Simulation summary

Formula	Space group	Functional	Remark	Result
alpha-manganese selenide	Fm-3m	r²SCAN	-	conventional cell volume 159.4 Å³; number of formula units Z 4
CaNiRuB2	I-4m2	r²SCAN	-	conventional cell volume (10 atoms) 137.1 Å³
Cd2Sc2O5	C2/m	r²SCAN	-	conventional cell volume 1868 Å³; number of formula units Z 16; volume per atom 12.97 Å³
HgMg5Se4Te2	P3m1	TM	-	conventional cell volume 344.1 Å³; number of formula units Z 1
Ir3Sn4	R-3m	r²SCAN	-	conventional cell volume (hexagonal axes) 428.2 Å³; number of atoms in the cell 21; volume per atom 20.39 Å³
rock-salt ZnTe	Fm-3m	PET-OMat-S (machine-learned potential)	-	conventional cell volume 193.5 Å³; number of formula units Z 4
ScCuHfS4	Imma	GGA-PBEsol	-	conventional cell volume 542.7 Å³; number of atoms in the cell 28; volume per atom 19.38 Å³
ScSI	Pmmn	revPBE	it relaxed far from the starting structure	conventional cell volume 243.8 Å³; number of atoms in the cell 6